Computed values

Q: What does r²SCAN give for the Fe-Pd-Al compound FePdAl₂ (P4/mmm)?
A: The unit cell volume (Z = 1) is 50.82 Å³ and the volume per atom is 12.71 Å³.

Task: estimate the r²SCAN+rVV10 result for Bi2O(SeO3)2 (P42/ncm).
Answer: conventional cell volume 625.7 Å³ and number of formula units Z 4

Task: estimate the AM05 result for K2NaScF6 (I4/mmm).
Answer: unit cell volume 312.2 Å³ and number of atoms in the cell 20

Task: estimate the r²SCAN+U+rVV10 result for K₆Na₂MnMo₆O₂₄·12H₂O (R3̄m).
Answer: unit cell volume (hexagonal axes) 2617 Å³, number of formula units Z 3 and volume per atom 11.63 Å³